Computed values

KAlB₄H₁₆ [No. 70], electrons
functional: HSE06+SOC
peak thermoelectric power factor per relaxation time at 300 K: 14 ×10¹⁰ W/(m K² s)
peak thermoelectric power factor per relaxation time at 600 K: 30 ×10¹⁰ W/(m K² s)
peak thermoelectric power factor per relaxation time at 900 K: 39 ×10¹⁰ W/(m K² s)

Cs₃SiTe₃ [No. 12]
functional: r2SCAN+rVV10 shifted to the HSE06 gap
calculated absorption onset relative to the band gap: 0.30 eV
photon energy hν at the 10 per micron onset of direct absorption: 3.14 eV
optical absorption coefficient for vertical transitions at a wavelength of 589 nm: 0.00 per μm
ideal solar cell efficiency for a 0.5 μm thick absorber with direct absorption only: 6.5 %

InZnPt₆ [No. 123]
functional: r2SCAN
volume: 15.5 Å^3/atom

Zr₄GeC₂As [No. 187]
functional: LDA
remark: doubtful: it includes the strain energy of another functional's geometry
formation energy: -0.98 eV/atom

RuTlLiBr₆ [No. 149]
functional: r2SCAN+rVV10 shifted to the HSE06 gap
n(0): 2.68
high-frequency dielectric constant ε∞: 7.16
real part of the complex refractive index at 589 nm: 2.67
double refraction at long wavelengths: 0.006
optical anisotropy Δn (589 nm): 0.064
photon energy hν at the 1 per micron onset of direct absorption: 1.05 eV

Ir₂Rh₅Mn [No. 139]
functional: r2SCAN+SOC
anisotropy constant K: 0.87 MJ/m³
magnetocrystalline anisotropy energy: 0.60 meV per magnetic atom
anisotropy field Ba: 6.7 T
magnetic hardness parameter: 3.21
theoretical (BH)_max: 21 kJ/m³
spin-only saturation magnetization μ₀M_s: 0.33 T

Au₂BaF₈ [No. 97]
functional: r2SCAN
vibrational Helmholtz energy A_vib at 50 K: 46 meV atom⁻¹
vibrational Helmholtz energy A_vib at 100 K: 41 meV atom⁻¹
vibrational Helmholtz energy A_vib at 200 K: 22 meV atom⁻¹
vibrational Helmholtz energy A_vib at 298 K: -7 meV atom⁻¹
vibrational Helmholtz energy A_vib at 600 K: -133 meV atom⁻¹
vibrational Helmholtz energy A_vib at 1000 K: -357 meV atom⁻¹

Pnma Ni3B(011) on F-43m ZnTe(110)
functional: r2SCAN+rVV10 with HSE06 band edges
remark: this method failed a lab check: a barrier's change between two metals on one substrate
barrier height ΦBn: 1.12 eV
barrier height ΦBp: 0.92 eV

Au2AlTe3 [Cc]
functional: r2SCAN+rVV10
density of states at the Fermi level: 0.42 per eV per atom

WBe₃₅Se₃₆ [No. 156]
functional: r2SCAN
mass density: 4.42 g/cm3
E_hull (compound itself excluded from the hull): 77 meV atom⁻¹
atomization energy per atom: 4.07 eV/atom

AuRb₄I₂Cl [No. 2]
functional: PBEsol
volume: 43.5 Å^3/atom

C₄H₁₀ [No. 14], -3.6% biaxial strain in the (001) plane
functional: HSE06+D3
remark: doubtful: two programs disagree under rVV10
electron effective mass m*: 2.18 m0